Computed values

crystal  space group  functional  result
C10H18Br2N4O2Sn  P-1, #2  r2SCAN+D3(BJ)  cell volume (Z = 1) 404.1 Å³
LaBiO3  P-43m, #215  r2SCAN+U  cell volume 1466 Å³; number of formula units Z 16
MgAl2SiC3  Pnma, #62  DFT (r2SCAN)  cell volume 308.3 Å³; number of atoms in the cell 28
HfMoC  Fmmm, #69  PET-OMat-S (machine-learned potential)  cell volume (Z = 8) 314.0 Å³; volume per atom 13.08 Å³
KCuSc2Te4  P2/m  DFT (r2SCAN)  cell volume 464.3 Å³; number of formula units Z 2
TiMoC2  R-3m, #166  DFT-PBEsol  cell volume (hexagonal axes) 237.6 Å³; number of atoms in the cell 24
Rb2Ba4O  C222  r2SCAN+rVV10  cell volume 906.5 Å³; number of atoms in the cell 14
WC-type VN  P-6m2  DFT-PBEsol  cell volume 16.78 Å³; number of formula units Z 1; volume per atom 8.389 Å³
Au2HgSiSe4  I-42m, #121  DFT-PBEsol  cell volume 399.1 Å³; number of formula units Z 2
LaNi2In  R-3m  DFT (r2SCAN)  cell volume (hexagonal axes, 12 atoms) 241.6 Å³
WO(PO4)  Pna21, #33  r2SCAN+U  cell volume 392.3 Å³; number of atoms in the cell 28; volume per atom 14.01 Å³
Sr2SbBr  R-3m, #166  DFT-PBEsol  cell volume (hexagonal axes) 425.3 Å³; number of formula units Z 3
Cu2HfZr2S8  C2/m, #12  PET-OMat-S (machine-learned potential)  cell volume (Z = 2) 533.2 Å³
Ca3Cu2Be2P4  P-3m1, #164  hybrid DFT (HSE06)  cell volume 193.6 Å³; number of atoms in the cell 11
HfZrRu2Sb2  P-4m2  DFT (r2SCAN)  cell volume 125.0 Å³; number of atoms in the cell 6; volume per atom 20.83 Å³
Al(SO4)(OH)  C2/c, #15  DFT (r2SCAN)  cell volume 307.2 Å³; number of atoms in the cell 32
TaTiV3Cu  R3m, #160  DFT (r2SCAN)  cell volume (hexagonal axes) 259.8 Å³; number of atoms in the cell 18
beta-PbO2  P42/mnm  DFT (r2SCAN)  cell volume (Z = 2) 85.10 Å³
InAlSbBi  R3m, #160  DFT-PBE  cell volume (hexagonal axes, Z = 3) 418.7 Å³; volume per atom 34.89 Å³
FeV2S4  C2/m  DFT (r2SCAN)  cell volume (Z = 2) 233.0 Å³
GaAlP2  I-42d  MS2  cell volume 329.8 Å³; number of atoms in the cell 16; volume per atom 20.61 Å³
SmCuAl  P-62m, #189  DFT (r2SCAN)  cell volume (9 atoms) 178.1 Å³
AgNbO3  Cmcm, #63  MACE-MPA-0 (machine-learned potential)  cell volume 505.5 Å³; number of atoms in the cell 40
MnCl3  C2/c, #15  r2SCAN+rVV10  cell volume (Z = 4) 339.0 Å³
Ba2CuSi  P63/mmc, #194  DFT (r2SCAN)  cell volume 298.1 Å³; number of atoms in the cell 8
Pt5CdP  P4/mmm, #123  PET-OMat-S (machine-learned potential)  cell volume (7 atoms) 112.6 Å³
BiSF  P63mc, #186  DFT (LDA)  cell volume (6 atoms) 124.4 Å³
NiAs-type CrSb  -  DFT-PBE  cell volume 81.93 Å³; number of formula units Z 2; volume per atom 20.48 Å³
YScIn2N4  R-3m, #166  DFT-PBEsol  cell volume (hexagonal axes, 24 atoms) 302.0 Å³
Mg2SiGeAs4  I-4  r2SCAN+rVV10  cell volume 381.1 Å³; number of atoms in the cell 16
ZnSiO3  C2/m, #12  DFT-PBE  cell volume 196.1 Å³; number of atoms in the cell 20
Ac2CdH2  I4/mmm  DFT (LDA)  cell volume (Z = 2) 222.9 Å³; volume per atom 22.29 Å³